Computed values

Formula  Symmetry  Case  Method  Result
Sr4HfTi3O12  Cmmm  electrons  HSE06 with spin–orbit coupling  highest power factor normalised by the relaxation time at 300 K 7.4 ×10¹⁰ W/(m K² s); highest power factor normalised by the relaxation time at 600 K 19 ×10¹⁰ W/(m K² s); highest power factor normalised by the relaxation time at 900 K 38 ×10¹⁰ W/(m K² s)
MgS  R3m  CB electrons  r2SCAN with spin–orbit coupling  maximum power factor divided by relaxation time at 300 K with a Seebeck coefficient magnitude of at least 100 μV/K 2.2 ×10¹⁰ W/(m K² s)